Within DFT (r2SCAN), Heusler HfInPd₂ (100) (a half layer of Pd termination above HfIn) is found to have an E_vac − E_F of 4.28 eV.
Within DFT (r2SCAN), the (11-23) surface of W3C (R-3c) is found to have an E_vac − E_F of 4.89 eV.
Within DFT (r2SCAN), B₂Rh₂Sr (111) (Fddd) (Sr termination above B) is found to have an E_vac − E_F of 2.65 eV.
Within DFT (r2SCAN), the (001) surface of LaPd4Sn2 (P42/mnm) (4.2 Å film) is found to have an E_vac − E_F of 4.04 eV.
B₂Ir₆Sn₅ (112̄0) (P6̄2m) (a half layer of Sn termination above 2 Sn) was studied in DFT (r2SCAN), where its E_vac − E_F equals 4.65 eV.
Hg₂LaPd₅ (001) (I4/mmm) was studied in DFT (r2SCAN), where its E_vac − E_F equals 4.54 eV.
Within DFT (r2SCAN), the (111) surface of YbB6 (Pm-3m) (ending in 3 B over Yb) is found to have an E_vac − E_F of 4.67 eV. Measurements on YbB6 (Pm-3m) find a work function of 3.13 eV (thermionic).
Ir₂SbSn (110) (Pmc2₁) was studied in DFT (r2SCAN), where its E_vac − E_F equals 4.67 eV.
Within DFT (r2SCAN), η-carbide-type Ni₂OTi₄ (100) (2 Ni termination above Ti) is found to have an E_vac − E_F of 4.06 eV.
Within DFT (r2SCAN), Al₁₂Ca₃Rh₄ (101̄0) (P6₃/mmc) (2 Ca termination above 4 Al) is found to have an E_vac − E_F of 2.91 eV.
The (11-4) surface of CuAu3Te4 (C2/m) was studied in r²SCAN+rVV10, where its E_vac − E_F equals 4.80 eV.
CaPb (110) (P4/mmm) (t_film = 10.1 Å) was studied in DFT-LDA, where its E_vac − E_F equals 3.15 eV.
Within DFT (r2SCAN), Fe₃Zr (101̄4) (R3̄m) is found to have an E_vac − E_F of 3.53 eV.
RuTi₄ (101̄0) (R3̄m) (t_film = 7.7 Å) was studied in HSE03, where its E_vac − E_F equals 3.45 eV.
Within DFT (r2SCAN), C₃Cr₄N (110) (Fmm2) (non-spin-polarized) is found to have an E_vac − E_F of 4.17 eV.
A (112̄0)-oriented slab of BiNiSn (~8 Å thick, indexed on the ordered crystal's axes) was studied in DFT (r2SCAN), where its E_vac − E_F equals 4.41 eV.
Within DFT (r2SCAN), FeGa₅ (110) (I4/mcm) (a half layer of Ga termination above Ga) is found to have an E_vac − E_F of 4.39 eV.
Within DFT (PBEsol), AgSi₂SrZn (100) (I4̄m2) (t_film = 8.5 Å) is found to have an E_vac − E_F of 3.72 eV.
The (110) surface of VWGe4 (P4/mmm) (4.6 Å film) was studied in DFT (r2SCAN), where its E_vac − E_F equals 4.54 eV.
Within DFT (r2SCAN), CuLaPd (101̄0) (P6̄m2) (La termination above Pd) is found to have an E_vac − E_F of 2.61 eV.
AuBaGe (112̄0) (P6̄m2) (t_film = 4.4 Å) was studied in DFT (r2SCAN), where its E_vac − E_F equals 3.25 eV.
Within vdW-DF3-opt1, a (101)-oriented slab of Mg₅Zr₄ (~8 Å slab cut parallel to {103} of the tetragonal parent structure, with In occupying the outermost Mg sites) is found to have an E_vac − E_F of 4.09 eV.
Within DFT (r2SCAN), the (100) surface of La5Cu5O13 (P4/m) (ending in O over La) is found to have an E_vac − E_F of 3.77 eV.
AlNbZn (110) (Imma) (Nb termination above ZnAl) was studied in DFT (r2SCAN), where its E_vac − E_F equals 3.54 eV.
BaGaPd₂ (112̄0) (R3̄m) (t_film = 4.4 Å) was studied in hybrid DFT (HSE06), where its E_vac − E_F equals 3.55 eV.
Within DFT (r2SCAN), Ga₃La₂Pt₄ (150) (Cmce) is found to have an E_vac − E_F of 3.45 eV.
Within r²SCAN+rVV10, Au₂NiZn₃ (101) (P4/mmm) (t_film = 8.6 Å) is found to have an E_vac − E_F of 4.46 eV.
Within DFT (r2SCAN), AsSeY (001) (Cmce) is found to have an E_vac − E_F of 5.73 eV.
Mo₄Nb (310) (C2/m) was studied in DFT (r2SCAN), where its E_vac − E_F equals 4.27 eV.
Co₃Zn (112̄0) (P6̄m2) (t_film = 5.0 Å) was studied in DFT (r2SCAN), where its E_vac − E_F equals 4.44 eV.
Within DFT (r2SCAN), the (110) surface of L12 Ni3Sn (Pm-3m) (ending in half a plane of NiSn over 2 Ni) is found to have an E_vac − E_F of 4.54 eV.
The (111) surface of ZrHg3 (Pm-3m) (ending in ZrHg3 over ZrHg3) was studied in DFT (r2SCAN), where its E_vac − E_F equals 4.12 eV.